Calculated properties

* NiSc3O6 (P-1, #2): r²SCAN+U magnetic moment per formula unit 1.0 μB
* K2AuRhCl6 (Fm-3m, #225): r²SCAN+rVV10 magnetic moment per formula unit 0.00 μB
* CoAg (R-3m): DFT-PBEsol (remark: another spin order may be lower) magnetic moment per formula unit 1.69 μB
* Rb5Ag42 (P4/mmm): r²SCAN+rVV10 magnetic moment per formula unit 0.00 μB
* Li2AcPuSe4 (P2/m, #10): r²SCAN+rVV10 magnetic moment per formula unit 0.00 μB
* 1T-PtS2 (P-3m1): optB88-vdW magnetic moment per formula unit 0.00 μB
* GaP3N6 (P21/c): r²SCAN+rVV10 magnetic moment per formula unit 0.00 μB
* V5B6 (Pmma, #51): DFT (r2SCAN) magnetic moment per formula unit 0.00 μB
* CsFeCrO4 (P63, #173): DFT-PBE magnetic moment per formula unit 3.00 μB
* MgCoO2 (P4/mmm): BLYP (remark: not the ground state) magnetic moment per formula unit 2.18 μB
* MnAl2 (P4/mmm, #123): AM05 (remark: other calculations of this phase find no net moment) magnetic moment per formula unit 1.31 μB
* RuNi3Cu3 (I4mm, #107): DFT-PBEsol (remark: another spin order may be lower) magnetic moment per formula unit 1.51 μB
* LaRhGa4 (Pmma, #51): DFT (r2SCAN) magnetic moment per formula unit 0.00 μB
* TaFe2B4 (Immm, #71): WC (remark: other calculations of this phase find no net moment) magnetic moment per formula unit 1.83 μB
* Hf2Ni2Rh4B (I4/mmm, #139): DFT (r2SCAN) magnetic moment per formula unit 0.46 μB
* Pt7Ni4 (P-1, #2): vdW-DF-cx magnetic moment per formula unit 4.67 μB
* Tl5Hg2Te5 (C2/m, #12): DFT (r2SCAN) magnetic moment per formula unit 0.00 μB
* IrCo4Ni2 (R3m): BEEF-vdW (remark: another spin order may be lower) magnetic moment per formula unit 8.30 μB
* ThCr2Si2C (P4/mmm, #123): r²SCAN+rVV10 (remark: the magnetic order is undecided) magnetic moment per formula unit 0.00 μB
* Mn2HgSn (Pmmm, #47): DFT-PBEsol (remark: not the ground state) magnetic moment per formula unit 6.94 μB
* RbTeO3 (R3m): DFT (r2SCAN) magnetic moment per formula unit 0.00 μB
* Y3Ge4 (Cmcm): DFT (r2SCAN) magnetic moment per formula unit 0.00 μB
* LiRuCl6 (R-3, #148): DFT-PBEsol (remark: not the ground state) magnetic moment per formula unit 2.82 μB
* Rb2TeSe4 (C2/m, #12): r²SCAN+rVV10 magnetic moment per formula unit 0.00 μB
* CoAg2Cu (P4/mmm, #123): PBEsol+SOC (remark: another spin order may be lower) magnetic moment per formula unit 1.75 μB
* pyrite-type silicon dioxide: DFT (r2SCAN) magnetic moment per formula unit 0.00 μB
* PaVN3 (Pnma, #62): DFT (r2SCAN) magnetic moment per formula unit 0.00 μB
* SrNpZrO6 (P-31c): r²SCAN+U magnetic moment per formula unit 1.00 μB
* VNiSi (P-62m, #189): DFT (r2SCAN) magnetic moment per formula unit 0.00 μB
* LiOH·4H2O (P1, #1): DFT (r2SCAN) magnetic moment per formula unit 0.00 μB
* Cs2PbO3 (Cmcm, #63): hybrid DFT (HSE06) magnetic moment per formula unit 0.00 μB
* HoThSbO2 (P4/mmm, #123): DFT (r2SCAN) (remark: 4f moments left out) magnetic moment per formula unit 0.00 μB